compound	space group	theory	result
Ca2MgGa7	P-4m2, tetragonal	r²SCAN	ΔE_hull 4 meV/atom; cohesive energy of the solid 3.00 eV per atom; density of states at the Fermi energy 0.21 per eV per atom; Sommerfeld constant without mass enhancement 4.9 mJ/(mol K²); theoretical density 4.87 g/cm³
Pd2HfSi	Cmcm, orthorhombic	r²SCAN	ΔE_hull 77 meV/atom; cohesive energy of the solid 5.64 eV per atom; density of states at the Fermi energy 0.56 per eV per atom; Sommerfeld constant without mass enhancement 5.32 mJ/(mol K²); theoretical density 11.03 g/cm³; formation energy with SOC -0.830 eV per atom
La2Rh3Ge	R-3m, rhombohedral	r²SCAN	ΔE_hull 16 meV/atom; cohesive energy of the solid 5.55 eV per atom; density of states at the Fermi energy 0.47 per eV per atom; Sommerfeld constant without mass enhancement 6.60 mJ/(mol K²); theoretical density 9.61 g/cm³
SrHfZr2N4	R3m, rhombohedral	r²SCAN	ΔE_hull 19 meV/atom; cohesive energy of the solid 6.60 eV per atom; density of states at the Fermi energy 0.21 per eV per atom; Sommerfeld constant without mass enhancement 3.92 mJ/(mol K²); theoretical density 8.00 g/cm³; formation energy with SOC -1.764 eV per atom
AuGeTe	Pmn2_1, orthorhombic	r2SCAN+rVV10	ΔE_hull 38 meV/atom; cohesive energy of the solid 3.48 eV per atom; density of states at the Fermi energy 0.31 per eV per atom; Sommerfeld constant without mass enhancement 2.22 mJ/(mol K²); theoretical density 8.60 g/cm³; formation energy with SOC -0.023 eV per atom
V4AuZnC2	P-6m2, hexagonal	r²SCAN	ΔE_hull 51 meV/atom; cohesive energy of the solid 5.29 eV per atom; density of states at the Fermi energy 0.45 per eV per atom; Sommerfeld constant without mass enhancement 8.56 mJ/(mol K²); theoretical density 8.42 g/cm³; formation energy with SOC -0.445 eV per atom
Sr8SnBi5	I-4, tetragonal	r2SCAN+rVV10	ΔE_hull 58 meV/atom; cohesive energy of the solid 3.29 eV per atom; density of states at the Fermi energy 0.12 per eV per atom; Sommerfeld constant without mass enhancement 4.1 mJ/(mol K²); theoretical density 5.98 g/cm³; formation energy with SOC -1.017 eV per atom
RbAg2TcCl8	P-1, triclinic	r2SCAN+rVV10	ΔE_hull 51 meV/atom; cohesive energy of the solid 3.12 eV per atom; density of states at the Fermi energy 0.11 per eV per atom; Sommerfeld constant without mass enhancement 3.1 mJ/(mol K²); theoretical density 3.79 g/cm³